Computed values

* CaY2ZrO6 (space group R3, rhombohedral), lithium substitutional on calcium: DD-RSH-CAM (+/0) charge transition level above the VBM 1.90 eV, (+/0) charge transition level below the CBM 5.68 eV, (0/-) charge transition level above the VBM 1.96 eV, (0/-) charge transition level below the CBM 5.62 eV
* monoclinic HfO2 (space group P21/c, monoclinic), titanium substitutional on hafnium adjacent to a strontium substitutional on hafnium: HSE06 (remark: the host may rearrange around Sr_Hf–Ti_Hf(+1); a lower state of Sr_Hf–Ti_Hf(+1) may be missing; the host may rearrange around Sr_Hf–Ti_Hf(0)) (+/0) charge transition level above the VBM 0.48 eV, (+/0) charge transition level below the CBM 5.21 eV
* pyrite-type CdS2 (space group Pa-3), O on S's site: r²SCAN with HSE06 band edges (remark: further charges may be stable) (0/2-) charge transition level above the VBM 1.14 eV, (0/2-) charge transition level below the CBM 1.06 eV
* Li2HfO3 (space group C2/c), O vacancy, site 8f at 0.23 0.42 0.51: r²SCAN with HSE06 band edges (-/2-) charge transition level above the VBM 5.92 eV
* RhPSe (space group P213, cubic), chlorine substitutional on selenium: r²SCAN with HSE06 band edges (remark: further charges may be stable) (+/0) charge transition level above the VBM 1.65 eV, (+/0) charge transition level below the CBM 0.20 eV
* BaSc2Te4 (space group Pnma), interstitial H: DD-RSH-CAM (+/-) charge transition level above the VBM 0.75 eV, (+/-) charge transition level below the CBM 0.41 eV
* ZnInGaO4 (space group R3m, rhombohedral), missing gallium atom: HSE06 (remark: further charges may be stable) (2-/3-) charge transition level above the VBM 1.94 eV, (2-/3-) charge transition level below the CBM 1.09 eV
* wurtzite AlN (space group P63mc), C on N's site next to Y on Al's site: HSE06 (3+/0) charge transition level above the VBM 0.63 eV, (3+/0) charge transition level below the CBM 4.97 eV, (0/-) charge transition level above the VBM 2.48 eV, (0/-) charge transition level below the CBM 3.12 eV